Simulation summary

## BaFeF6 in I4/mmm
r2SCAN+U results
net magnetic moment μ: 0.50 μB per atom

## MgBePN3 in Cc
r2SCAN meta-GGA results
net magnetic moment μ: 0.00 μB per atom

## Y4Bi8Ta3SbO28 in P2/m
r2SCANh results
net magnetic moment μ: 0.00 μB per atom

## Sc3Zr2In in Pmc2_1
r2SCAN meta-GGA results
net magnetic moment μ: 0.00 μB per atom

## CoNi3Cu2(110) in P4mm, 7.0 Å film
DFT-LDA results
net magnetic moment μ: 0.53 μB per atom

## CdAsP in Pna21
r2SCAN+rVV10 results
net magnetic moment μ: 0.00 μB per atom

## Sr6AgZn2 in C2/m
r2SCAN meta-GGA results
net magnetic moment μ: 0.04 μB per atom

## Ni3OF5 in P1
r2SCAN+U results
net magnetic moment μ: 0.00 μB per atom

## Fe6PdPt3 in P2_1/m
r2SCAN meta-GGA results
net magnetic moment μ: 2.01 μB per atom

## BiCr2TiO8 in Cmmm
r2SCAN+U results
net magnetic moment μ: 0.42 μB per atom

## L12 Pt3Ni in Pm-3m, +2.25% shear strain between [110] and [001]
optB88-vdW results
net magnetic moment μ: 0.31 μB per atom

## Sc5Co4Pb in P4/mmm
vdW-DF-cx results
net magnetic moment μ: 0.04 μB per atom

## YPtTiTe5 in P2_1/m
r2SCAN+rVV10 results
net magnetic moment μ: 0.00 μB per atom

## ScZr2N3 in P-3m1
r2SCAN+rVV10 results
net magnetic moment μ: 0.00 μB per atom

## Hg2Ni2OF6 in Fd-3m
r2SCAN+U results
net magnetic moment μ: 0.00 μB per atom

## NbFe in Pm-3m
r2SCAN meta-GGA results
net magnetic moment μ: 0.55 μB per atom

## AgSeS2O8 in C2/m
r2SCAN+rVV10 results
net magnetic moment μ: 0.00 μB per atom

## NaTaVO5 in C2/c
r2SCAN+U results
net magnetic moment μ: 0.00 μB per atom

## BaFe2P4O14 in C2/c
rev-vdW-DF2 results
remark: not the ground state
net magnetic moment μ: 0.48 μB per atom

## Ba2C6(CN2) in P-3m1
r2SCAN meta-GGA results
net magnetic moment μ: 0.00 μB per atom

## MnSnSb2O8(010) in Cmmm, 3.4 Å film
HSE06 hybrid DFT results
remark: not the ground state
net magnetic moment μ: 0.25 μB per atom

## Eu2TcH6 in Fm-3m
r2SCAN meta-GGA results
net magnetic moment μ: 1.44 μB per atom

## Co5Ir4 in I4/mmm
r2SCAN meta-GGA results
net magnetic moment μ: 1.11 μB per atom

## RuGe in P6/mmm, on the lattice of FeGe
DFT (PBEsol) results
net magnetic moment μ: 0.00 μB per atom

## Ba4PtGa4 in P42/nmc
r2SCAN meta-GGA results
net magnetic moment μ: 0.00 μB per atom

## Li3Sr2US6 in C2/m
r2SCAN meta-GGA results
net magnetic moment μ: 0.00 μB per atom

## Ni3Pt4Zn in I4/mmm
r2SCAN meta-GGA results
net magnetic moment μ: 0.47 μB per atom

## Ca2CoO3 in Immm
HSE06 hybrid DFT results
net magnetic moment μ: 0.17 μB per atom

## Cs2NiFe(CN)6 in Fm-3m
r2SCAN meta-GGA results
net magnetic moment μ: 0.12 μB per atom

## ZnGa2O4 in R-3
r2SCAN meta-GGA results
net magnetic moment μ: 0.00 μB per atom

## BaAuPuS3 in Cmcm
r2SCAN meta-GGA results
net magnetic moment μ: 0.83 μB per atom

## SrCu2F11 in I4/mcm
r2SCAN meta-GGA results
net magnetic moment μ: 0.00 μB per atom